DFT results

r²SCAN+rVV10 run on CoAl(110) on Sr-terminated SrZrO3(101) (orthorhombic perovskite type) (remark: this method failed a lab check: a work of adhesion's change between two substrates) finished: W_sep = 1.39 J m⁻², adhesion work (no more than twice the surface energy of the metal) = 1.39 J m⁻², contact angle = 119 degrees
r2SCAN run on C2InZr4 [R-3m, #166] finished: calculated band-gap energy = 0.0 eV
r²SCAN with HSE06 band edges run on CuGeS7Y3 [P63, #173], Y antisite on the Cu site, in the growth that favours it most (remark: further charges may be stable) finished: formation energy with the Fermi level at midgap = 2.45 eV
r2SCAN run on Al12Ca3Rh4 [P63/mmc, #194] finished: imaginary dielectric function ε2 (interband only) at 0.5 eV = 47, imaginary dielectric function ε2 (interband only) at 0.75 eV = 45, imaginary dielectric function ε2 (interband only) at 1 eV = 32, imaginary dielectric function ε2 (interband only) at 1.25 eV = 22, imaginary dielectric function ε2 (interband only) at 1.5 eV = 17, imaginary dielectric function ε2 (interband only) at 2 eV = 14
r²SCAN+rVV10 shifted to the HSE06 gap run on BiCa3P [Pnma, #62] finished: calculated absorption edge offset above Eg = 0.13 eV, direct-transition absorption onset at α = 10 × 10⁴ cm⁻¹ = 2.11 eV, α at 589 nm (direct transitions only) = 9.7 per μm, maximum theoretical PV efficiency for a 0.5-micrometer-thick absorber (direct absorption only) = 28.4 %
r2SCAN run on AcLu3O4Se2 [Cm, #8] finished: density ρ = 9.012 g/cc, average nearest-neighbor distance ⟨dNN⟩ = 2.366 Å, cell length a = 15.31 Å, cell parameter along the b axis = 3.866 Å, c lattice constant = 6.734 Å, lattice angle β of the conventional cell = 115.8 degrees
r2SCAN run on Hf3IrCu2Al3 [P-62m] finished: mean Bader basin volume V_Bader of Hf = 14.7 Å³, mean Bader basin volume V_Bader of Ir = 33.0 Å³, mean Bader basin volume V_Bader of Cu = 22.7 Å³, mean Bader basin volume V_Bader of Al = 8.5 Å³
r2SCAN run on Pd8Al2Te [C2/m] finished: unscreened free-carrier plasma energy ħω_p = 4.62 eV, minimum Drude plasma frequency over polarization directions = 3.74 eV, −ε1/ε2 at 633 nm = 0.22, solar absorptivity of the opaque material = 39 %, visible light transmittance of a 10 nm film = 28 %, hyperbolic bandwidth = 0.00 eV
r2SCAN run on Al2FeSi2 [C2/m, #12] finished: cohesive energy = 4.30 eV/atom
an optimally tuned hybrid with spin-orbit coupling run on C4CdN8Zn3 [C2, #5] finished: calculated band-gap energy = 4.5 eV
r²SCAN with HSE06 band edges run on N3ScW [P21/m, #11], vacant N site, site 2e at 0.78 0.25 0.76 (remark: further charges may be stable) finished: unpaired electron number in the q = +3 state = 0.00, unpaired electron number in the q = +2 state = 1, unpaired electron number in the q = +1 state = 0.00
G₀W₀@HSE06 with spin-orbit coupling run on InSnTe [R-3m], start: HSE06 finished: energy margin of the topological classification (G0W0) = 0.16 eV, E_inv (G0W0, negative for inverted bands) = 0.16 eV, lasting inversion energy from one-shot GW = 0.16 eV